Computed values

Formula; Space group; Theory; Conduction-band density-of-states effective mass [m_e]; Effective density of states in the conduction band at room temperature [per cm³]; Energy difference between the first and second conduction bands [eV]; Effective mass (holes) [m_e]; Density of states effective mass of holes [m_e]; Effective density of states at the valence band edge at room temperature [per cm³]
rhombohedral ordered Rb0.375K0.625Cl; #166; r2SCAN+rVV10; 0.44; 7.3e+18; 0.97; 3.7; 6.9; 4.6e+20